DFT results

HSE06 with spin–orbit coupling gives the interface of In0.8125Ga0.1875As0.0625P0.9375 with In0.4375Al0.5625As0.5P0.5, pseudomorphic on InP(001) a ΔE_v (In0.8125Ga0.1875As0.0625P0.9375 relative to In0.4375Al0.5625As0.5P0.5) of 0.043 eV, a computed energy gap of In0.8125Ga0.1875As0.0625P0.9375 of 1.317 eV and a computed energy gap of In0.4375Al0.5625As0.5P0.5 of 1.751 eV.